DFT results

Crystal & Space group & Functional & Result \\
\hline
AsTeI & #156 & vdW-DF3-opt2 & sliding energy barrier 2.36 meV/Å^2; interlayer sliding barrier (at the harder gap if there are two) 2.36 meV/Å^2 \\
thorium tritelluride & #11 & r2SCAN+rVV10 & sliding energy barrier 2.71 meV/Å^2; interlayer sliding barrier (at the harder gap if there are two) 2.71 meV/Å^2 \\
ZrTeSe & #156 & optB86b-vdW & sliding energy barrier 1.00 meV/Å^2 \\
orthorhombic germanium selenide & - & r2SCAN+D4 & sliding energy barrier 5.80 meV/Å^2 \\